DFT results

crystal, symmetry, theory, result
C15b InCu4Yb, -, DFT (r2SCAN), DOS(E_F) 0.65 per eV per atom
Ga2Mn3Br8, "C2/m, No. 12", r2SCAN+U+rVV10 shifted to the HSE06 gap, "index of refraction along b at a wavelength of 589 nm 2.08; refractive index at 589 nm at 6° to the c axis 2.10; refractive index (589 nm, nearly ⊥ bc plane) 2.16"